Task: estimate the r²SCAN result for La2InSn8 (P4/mmm).
Answer: maximum ρλ over the transport axes 22.6 ×10⁻¹⁶ Ω m²

Task: estimate the r²SCAN result for Ta4SiC2As (P-6m2).
Answer: maximum ρλ over the transport axes 20.5 ×10⁻¹⁶ Ω m²